Calculated properties

Q: What does r2SCAN meta-GGA give for PbZn4S5 (space group I4/mmm)?
A: The optical reflectivity at a wavelength of 589 nm is 36.75 %, the refractive index at 589 nm is 3.983, the 589 nm extinction coefficient is 0.599, the refractive index at 193 nm is 1.656 and the 193 nm extinction coefficient is 2.091.

Q: What does HSE06+BSE give for I2Yb (space group No. 58)?
A: The optical reflectivity at a wavelength of 589 nm is 14.23 % and the refractive index at 589 nm is 2.212.

Task: estimate the DFT-LDA result for ordered Ge1.5Si1.5C (space group No. 25).
Answer: optical reflectivity at a wavelength of 589 nm 36.90 %, refractive index at 589 nm 4.038, 589 nm extinction coefficient 0.465, refractive index at 193 nm 1.316 and 193 nm extinction coefficient 2.840

Task: estimate the DFT (PBEsol) result for Al8Pt7Ru (space group No. 221) (remark: doubtful).
Answer: optical reflectivity at a wavelength of 589 nm 45.70 %, refractive index at 589 nm 2.091 and 589 nm extinction coefficient 2.418